Simulation summary

When the fluorine–lutetium complex (F_O–Lu_Hf) in monoclinic HfO2 is calculated with HSE06 (remark: shallow levels aren't counted), the q_max (most positive stable charge) is 1 e and the minimum stable charge is -1 e.